{"compound": "Y2AgGe2", "space_group": "C2/m", "method": "r²SCAN", "formation energy relative to the convex hull [meV atom⁻¹]": 69, "atomization energy per atom [eV/atom]": 4.53, "D(E_F) [per eV per atom]": 0.43, "bare Sommerfeld coefficient [mJ/(mol K²)]": 5.05, "calculated density [g/cm3]": 6.62}
{"compound": "H6 Pu2 Tc1", "space_group": "Fm-3m, cubic", "method": "r²SCAN", "formation energy relative to the convex hull [meV atom⁻¹]": 20, "atomization energy per atom [eV/atom]": 3.48, "D(E_F) [per eV per atom]": 1.06, "bare Sommerfeld coefficient [mJ/(mol K²)]": 22.50, "calculated density [g/cm3]": 10.07, "ΔE_f with SOC [eV/atom]": -0.490}
{"compound": "Co2 In1 Zr2", "space_group": "P4/mbm, tetragonal", "method": "r²SCAN", "formation energy relative to the convex hull [meV atom⁻¹]": 1, "atomization energy per atom [eV/atom]": 4.99, "D(E_F) [per eV per atom]": 0.74, "bare Sommerfeld coefficient [mJ/(mol K²)]": 8.70, "calculated density [g/cm3]": 7.91}
{"compound": "Ga1 La1 Ru1", "space_group": "Pnma, orthorhombic", "method": "r²SCAN", "formation energy relative to the convex hull [meV atom⁻¹]": 99, "atomization energy per atom [eV/atom]": 4.86, "D(E_F) [per eV per atom]": 0.56, "bare Sommerfeld coefficient [mJ/(mol K²)]": 3.93, "calculated density [g/cm3]": 8.34}
{"compound": "Mg3Pt4Sn", "space_group": "I4/mmm", "method": "r²SCAN", "formation energy relative to the convex hull [meV atom⁻¹]": 47, "atomization energy per atom [eV/atom]": 4.68, "D(E_F) [per eV per atom]": 0.24, "bare Sommerfeld coefficient [mJ/(mol K²)]": 4.64, "calculated density [g/cm3]": 12.56, "ΔE_f with SOC [eV/atom]": -0.750}
{"compound": "Ag2 Cl6 K1 Mn1", "space_group": "P1, triclinic", "method": "r²SCAN+U+rVV10", "formation energy relative to the convex hull [meV atom⁻¹]": 45, "D(E_F) [per eV per atom]": 0.19, "bare Sommerfeld coefficient [mJ/(mol K²)]": 4.5, "calculated density [g/cm3]": 3.56}
{"compound": "Ba1 Sr5", "space_group": "P-62m, hexagonal", "method": "r²SCAN", "formation energy relative to the convex hull [meV atom⁻¹]": 0.0, "atomization energy per atom [eV/atom]": 1.88, "D(E_F) [per eV per atom]": 0.44, "bare Sommerfeld coefficient [mJ/(mol K²)]": 6.24, "calculated density [g/cm3]": 2.75}
{"compound": "Au1 La4 Sn1", "space_group": "P2_1/m, monoclinic", "method": "r²SCAN", "formation energy relative to the convex hull [meV atom⁻¹]": 55, "atomization energy per atom [eV/atom]": 4.37, "D(E_F) [per eV per atom]": 0.92, "bare Sommerfeld coefficient [mJ/(mol K²)]": 13.02, "calculated density [g/cm3]": 7.67, "ΔE_f with SOC [eV/atom]": -0.646}
{"compound": "Co2 Hf2 In1", "space_group": "Immm, orthorhombic", "method": "r²SCAN", "formation energy relative to the convex hull [meV atom⁻¹]": 133, "atomization energy per atom [eV/atom]": 5.15, "D(E_F) [per eV per atom]": 0.55, "bare Sommerfeld coefficient [mJ/(mol K²)]": 6.45, "calculated density [g/cm3]": 11.59, "ΔE_f with SOC [eV/atom]": -0.237}
{"compound": "Fe1 Ga1 Ge1", "space_group": "Fddd, orthorhombic", "method": "r²SCAN", "formation energy relative to the convex hull [meV atom⁻¹]": 94, "atomization energy per atom [eV/atom]": 3.78, "D(E_F) [per eV per atom]": 0.39, "bare Sommerfeld coefficient [mJ/(mol K²)]": 2.76, "calculated density [g/cm3]": 7.65}
{"compound": "Ba1 Ca2 La1 Ru1", "space_group": "P4/mmm, tetragonal", "method": "r²SCAN", "formation energy relative to the convex hull [meV atom⁻¹]": 72, "atomization energy per atom [eV/atom]": 3.34, "D(E_F) [per eV per atom]": 0.68, "bare Sommerfeld coefficient [mJ/(mol K²)]": 8.05, "calculated density [g/cm3]": 4.07}
{"compound": "Ge4 La2 Y3", "space_group": "P2_1/c, monoclinic", "method": "r²SCAN", "formation energy relative to the convex hull [meV atom⁻¹]": 0.0, "atomization energy per atom [eV/atom]": 4.98, "D(E_F) [per eV per atom]": 0.47, "bare Sommerfeld coefficient [mJ/(mol K²)]": 10.08, "calculated density [g/cm3]": 5.94}